compound & space group & functional & absorption cross section per unit volume of a small sphere in water from 400 to 700 nm [μm²/μm³] & absorption cross section per unit volume of a small sphere in water from 700 to 1350 nm [μm²/μm³] \\
\hline
MgHfZn11 & C2/m & r2SCAN meta-GGA & 7.9 & 3.8 \\
NaClF$_5$ & Cmcm & r2SCAN meta-GGA & 28 & 1.9 \\
MgRhSn & P4/nmm & r2SCAN meta-GGA & 22 & 6.6 \\
SmFe4Al8 & I4/mmm, no. 139 & r2SCAN meta-GGA & 14 & 5.5 \\
Sc$_3$TiIn$_4$ & P4/mmm & r2SCAN meta-GGA & 15 & 6.8 \\
Pt15AgZn4 & P4/mmm & r2SCAN meta-GGA & 15 & 3.2 \\